When the Sc5Ge3 (0001) surface (P6_3/mcm) is calculated with r²SCAN, the electron work function is 2.63 eV.

We ran PBEsol on the Hf5AgSn3 (0001) surface (P6_3/mcm) and found that its electron work function is 3.78 eV.

We ran r²SCAN on the SrRh2 (111) surface (Fd-3m) (outermost layer Rh, subsurface Sr) and found that its electron work function is 2.72 eV.

When the Ba2IrAu2 (010) surface (Cmcm) is calculated with r²SCAN, the electron work function is 1.94 eV.

We ran r²SCAN on the Ba2CoRhGa6 (01-12) surface (R-3m) (outermost layer Ba, subsurface 2 Ga) and found that its electron work function is 2.56 eV.

When the FePt5 (110) surface (P4/mmm) (d_slab = 7.7 Å) is calculated with r²SCAN, the electron work function is 5.37 eV.

When the (10-17) surface of HfZn3Ga3 (R-3m) is calculated with r²SCAN, the electron work function is 3.94 eV.

When the α-TiO (001) surface (outermost layer O, subsurface TiO) is calculated with r²SCAN, the electron work function is 3.97 eV. When TiO (phase not stated) is measured, the work function is 4.7 eV (photoemission spectroscopy).

We ran r²SCAN on the ordered Zr0.5Ti1.5Cu (101) surface (P4mm) (outermost layer a half-occupied layer of Cu, subsurface Cu and ZrTi) and found that its electron work function is 3.94 eV.

When the Y2Mo3Si4 (001) surface (P2_1/c) (outermost layer Mo, subsurface Y) is calculated with r²SCAN, the electron work function is 3.48 eV.

We ran r²SCAN on the V7Al45 (20-1) surface (C2/m) (outermost layer Al, subsurface Al and Al) and found that its electron work function is 4.33 eV.

We ran r²SCAN on the (100) surface of Hf3Ge (P42/n) and found that its electron work function is 3.62 eV.

We ran r²SCAN on the (001) surface of Mn2Co (Cmcm) and found that its electron work function is 3.75 eV.

When the InTe5 (100) surface (Cm) (outermost layer Te, subsurface In) is calculated with r2SCAN+rVV10, the electron work function is 4.79 eV.

We ran r²SCAN on the (1-12) surface of Pd3Ag6Au2 (P-1) and found that its electron work function is 4.71 eV.

We ran r²SCAN on the Ti2NiIr (110) surface (Fm-3m) (outermost layer Ti2NiIr, subsurface Ti2NiIr) and found that its electron work function is 4.12 eV.

When the tetragonal PdO (201) surface (P4_2/mmc) is calculated with r²SCAN, the electron work function is 5.19 eV.

When the IrRh2Pt (11-20) surface (R-3m) (d_slab = 4.1 Å) is calculated with HSE12s, the electron work function is 4.50 eV.

When the LaRhSn (0001) surface (P-62m) (outermost layer La3Rh, subsurface Rh2Sn3) is calculated with r²SCAN, the electron work function is 2.73 eV.

We ran PBEsol on a (100)-cut slab of Pt4In (~9 Å slab cut parallel to the {310} planes of the cubic parent structure) and found that its electron work function is 5.10 eV.

When the Y3ZnAl2 (001) surface (P4/mmm) (outermost layer Zn, subsurface Y) is calculated with r²SCAN, the electron work function is 4.25 eV.

We ran HISS on the (100) surface of Fe3Al (I4/mmm) (8.0 Å film) (remark: doubtful: the run may have ended in a false, metastable or unconverged electronic or spin state) and found that its electron work function is 4.56 eV.

We ran r²SCAN on the Ca4PtZn3 (100) surface (Pmm2) (outermost layer Ca2PtZn, subsurface Ca2Zn2) and found that its electron work function is 2.98 eV.

When the Zr8Sn (101) surface (I4/mmm) (outermost layer a half-occupied layer of Zr, subsurface 3 Zr) is calculated with r²SCAN, the electron work function is 3.64 eV.